Within DFT-HSE06, a neutral Zn vacancy (8-fold site) in Ca2Zn3Ga4Al (P-4m2) (30-atom cell) is found to have an electronic density of states near the Fermi level (within about 0.4 eV) of 0.277 states/eV per atom. HfTi2PdNi3P4 (#6) (at 6 GPa) was studied in DFT-PBEsol, where its electronic density of states near the Fermi level (within about 0.4 eV) equals 0.363 states/eV per atom. A neutral Zr vacancy (next to 1 Bi and 11 Zr) in Zr8Bi (I4/mmm) (27-atom cell) was studied in HSE12, where its electronic density of states near the Fermi level (within about 0.4 eV) equals 0.770 states/eV per atom. Ti3Nb2V2N7 (#160) (at 10 GPa) was studied in AM05, where its electronic density of states near the Fermi level (within about 0.4 eV) equals 0.552 states/eV per atom. In substituting for Sn in Pd5Sn2 (#15) (1 in 8) was studied in r2SCAN+SOC, where its electronic density of states near the Fermi level (within about 0.4 eV) equals 0.362 states/eV per atom. Within DFT (LDA), CrFeB8 (#10) is found to have an electronic density of states near the Fermi level (within about 0.4 eV) of 0.267 states/eV per atom. YNiIn2 (#63) was studied in DFT-HSE06, where its electronic density of states near the Fermi level (within about 0.4 eV) equals 0.355 states/eV per atom, its Hill shear modulus equals 44.60 GPa, its polycrystalline Young's modulus (Hill) equals 114.2 GPa, its Hill-averaged Poisson ratio equals 0.281, its polycrystalline P-wave velocity equals 4.388 km/s and its polycrystalline shear wave velocity equals 2.423 km/s. Within DFT-PBEsol, SrPtAl (#198) is found to have an electronic density of states near the Fermi level (within about 0.4 eV) of 0.508 states/eV per atom. Within rSCAN, Zr5As4 (P63/mcm) (on the lattice of Zr5Sb4) is found to have an electronic density of states near the Fermi level (within about 0.4 eV) of 0.603 states/eV per atom. Within DFT-HSE06, a neutral Cu vacancy (site 2 of 3) in AuCu5 (#65) (36-atom cell) is found to have an electronic density of states near the Fermi level (within about 0.4 eV) of 0.223 states/eV per atom. Within DFT-r2SCAN, a neutral Bi vacancy in Sc3Hf3MnBi2 (#189) (27-atom cell) is found to have an electronic density of states near the Fermi level (within about 0.4 eV) of 0.773 states/eV per atom, a degree of spin polarisation around EF of 20.81 %, a total spin magnetic moment of the cell of 7.525 μB and a largest local magnetic moment (spin contribution) of 2.379 μB. Within BLYP, a neutral C vacancy (next to 3 Mo and 3 Zr) in Ti2ZrMoC4 (#160) (32-atom cell) (remark: doubtful: the average over energy may be far from the value at the Fermi level itself, and can even change the other way) is found to have an electronic density of states near the Fermi level (within about 0.4 eV) of 0.299 states/eV per atom. Within DFT-PBEsol, a neutral Se interstitial in Y5SiSe4 (I4/m) (30-atom cell) is found to have an electronic density of states near the Fermi level (within about 0.4 eV) of 0.362 states/eV per atom. HfZr7N4 (#156) was studied in DFT-PBEsol, where its electronic density of states near the Fermi level (within about 0.4 eV) equals 0.781 states/eV per atom, its max. Γ phonon freq. (computed cell) equals 512.3 cm-1 and its mixing energy relative to Hf2N and Zr2N in the P-3m1 structure equals -0.625 meV/atom. Within DFT-r2SCAN, K2FeRuO6 (#166) (2 + 2 superlattice) is found to have an electronic density of states near the Fermi level (within about 0.4 eV) of 0.410 states/eV per atom, a degree of spin polarisation around EF of 7.61 % and a largest local magnetic moment (spin contribution) of 3.503 μB. Within DFT-r2SCAN, Pt5NiCu6 (#71) (remark: doubtful: a missing or small moment may come from starting with too little spin, or none) is found to have an electronic density of states near the Fermi level (within about 0.4 eV) of 1.062 states/eV per atom.